Computed values

edgarbaileyite (Hg₆Si₂O₇) by r2SCAN meta-GGA → η of the EFG at Si 0.53
HfIr₆Ga₅ (space group Immm) by r2SCAN meta-GGA → η of the EFG at Hf 0.48
LaSc₂Al (space group P4/mmm) by r2SCAN meta-GGA → η of the EFG at Al 0.01, modulus of the aluminum nuclear quadrupole coupling e²Qq/h 5.14 MHz, highest Al NQR frequency 1.54 MHz
YNi₄Au₃O₁₂ (space group Im3̄) by r²SCAN+U → η of the EFG at O 0.04, modulus of the oxygen nuclear quadrupole coupling e²Qq/h 8.51 MHz, highest O NQR frequency 2.55 MHz
HfMn₄Pt₁₅ (space group P4/mmm) by r2SCAN meta-GGA → η of the EFG at Hf 0.00
LaYPt (space group P4/nmm) by r2SCAN meta-GGA → η of the EFG at La 0.00, Vzz at the Y nucleus 1.85 ×10²¹ V/m², η of the EFG at Y 0.00
SrCu₄Sn₁₂ (space group Im3̄) by r2SCAN meta-GGA → η of the EFG at Sn 0.24
Cu₃SnS₄ (space group P4̄3m) by r2SCAN meta-GGA → η of the EFG at S 0.00, modulus of the sulfur nuclear quadrupole coupling e²Qq/h 18.1 MHz, highest S NQR frequency 9.04 MHz
MoCrPt₆ (space group P4/mmm) by r2SCAN meta-GGA → η of the EFG at Mo 0.00, Vzz at the Cr nucleus -1.55 ×10²¹ V/m², η of the EFG at Cr 0.00
PdPt₂Cu₂ (space group Cmmm) by r2SCAN meta-GGA → η of the EFG at Pd 0.86, modulus of the palladium nuclear quadrupole coupling e²Qq/h 12.4 MHz, highest Pd NQR frequency 3.36 MHz, Vzz at the Cu nucleus -1.49 ×10²¹ V/m², η of the EFG at Cu 0.35
CaNiAs₂ (space group I4̄m2) by r2SCAN meta-GGA → η of the EFG at As 0.22, modulus of the arsenic nuclear quadrupole coupling e²Qq/h 118 MHz, highest As NQR frequency 59.4 MHz
Sc₂PdGa (space group P4/mmm) by r2SCAN meta-GGA → η of the EFG at Ga 0.00, modulus of the gallium nuclear quadrupole coupling e²Qq/h 3.25 MHz, highest Ga NQR frequency 1.63 MHz
TiMnRu₂ (space group P4/mmm) by r2SCAN meta-GGA → η of the EFG at Ru 0.90, modulus of the ruthenium nuclear quadrupole coupling e²Qq/h 14.7 MHz, highest Ru NQR frequency 3.95 MHz
luzonite-type Ga₀.₇₅Al₀.₂₅As by r2SCAN meta-GGA → η of the EFG at As 0.00, modulus of the arsenic nuclear quadrupole coupling e²Qq/h 37.1 MHz, highest As NQR frequency 18.6 MHz
La₄RhAu (space group P4/mcc) by r2SCAN meta-GGA → η of the EFG at La 0.53, η of the EFG at Rh 0.00
CoPtGa₂ (space group P4/mmm) by r2SCAN meta-GGA → η of the EFG at Co 0.00, Vzz at the Ga nucleus 0.40 ×10²¹ V/m², η of the EFG at Ga 0.00
Hf₂Au (space group I4/mmm) by r2SCAN meta-GGA → η of the EFG at Hf 0.00
Sc₂PdAg (space group P4/mmm) by r2SCAN meta-GGA → η of the EFG at Ag 0.00
Hf₃Ni₂IrGa₃ (space group P6̄2m) by r2SCAN meta-GGA → η of the EFG at Hf 0.83, modulus of the hafnium nuclear quadrupole coupling e²Qq/h 295 MHz, highest Hf NQR frequency 58.5 MHz, Vzz at the Ni nucleus 5.89 ×10²¹ V/m², η of the EFG at Ni 0.00
Ta2IrAu (space group P4/mmm) by r2SCAN meta-GGA → η of the EFG at Ta 0.00
TaIrZn (space group P6̄2m) by r2SCAN meta-GGA → η of the EFG at Ta 0.94, modulus of the tantalum nuclear quadrupole coupling e²Qq/h 638 MHz, highest Ta NQR frequency 124 MHz, Vzz at the Zn nucleus 3.32 ×10²¹ V/m², η of the EFG at Zn 0.58
LaNi₂Pt (space group R3̄m) by r2SCAN meta-GGA → η of the EFG at La 0.00, Vzz at the Ni nucleus 4.90 ×10²¹ V/m², η of the EFG at Ni 0.00
Cr2PdAu6 (space group C2/m) by r2SCAN meta-GGA → η of the EFG at Cr 0.99, modulus of the chromium nuclear quadrupole coupling e²Qq/h 1.40 MHz, highest Cr NQR frequency 0.808 MHz, Vzz at the Pd nucleus -3.06 ×10²¹ V/m², η of the EFG at Pd 0.68
HfRhPt₂ (space group P4/mmm) by r2SCAN meta-GGA → η of the EFG at Hf 0.00, Vzz at the Rh nucleus -3.49 ×10²¹ V/m², η of the EFG at Rh 0.00
MoNi₂Ir (space group I4̄m2) by r2SCAN meta-GGA → η of the EFG at Mo 0.00
Zr₂IrSi (space group Amm2) by r2SCAN meta-GGA → η of the EFG at Si 0.10